{"formula": "Pd3Ni5Ge2Si2", "sg": "P3m1", "xc": "PBEsol", "conventional cell volume (12 atoms) [Å³]": 149.3}
{"formula": "InSc2BN4", "sg": "Cmmm", "xc": "LDA", "unit cell volume (16 atoms) [Å³]": 164.2, "volume per atom [Å³]": 10.27}